Computed values

crystal; space group; case; theory; remark; cleavage energy [J/m2]
BiSeBr; P3m1; sheet, 1 layer; r2SCAN+D3(BJ); -; 0.24
rhombohedral SbSe2; R-3m; nanosheet, 2-layer; r2SCAN+D3(BJ); -; 0.37
orthorhombic CoTeMoO6; P2_12_12; nanosheet, 1 ML; rVV10; not the ground state; 0.57
rhombohedral Y2CBr2; R-3m; nanosheet, 1 ML; HSE06+D3; -; 0.19
rhombohedral MnCa2I6; R-3; nanosheet, 1 ML; r2SCAN+rVV10; -; 0.18
trigonal In2ZnSe4; P3m1; nanosheet, 2-layer; r2SCAN+rVV10; -; 0.60
monoclinic Mo4WS4Se6; Cm; nanosheet, 2-layer; r2SCAN+D3(BJ); -; 0.46
rhombohedral VZrHfS6; R3; nanosheet, 1 ML; r2SCAN+D3(BJ); -; 0.37
CaTlTeI; R3m; sheet, 2 layers; DFT (LDA); -; 0.38
triclinic CuC2NH2Br; P-1; nanosheet, 1 ML; HSE06+D3; -; 0.25
monoclinic CoSeBr; C2/m; nanosheet, 2-layer; r2SCAN+rVV10; -; 0.30
rhombohedral Y2GeCl2; R-3m; nanosheet, 3-layer; vdW-DF2; -; 0.20
tetragonal V2Se; P4/nmm; nanosheet, 2-layer; rVV10; -; 0.57
monoclinic ReMoTaSe6; Cm; nanosheet, 3-layer; r2SCAN+rVV10; -; 0.39
monoclinic PtHf2S3Se3; Cm; nanosheet, 2-layer; r2SCAN+D3(BJ); -; 0.40
orthorhombic As5P; Aem2; nanosheet, 2-layer; DFT (LDA); -; 0.47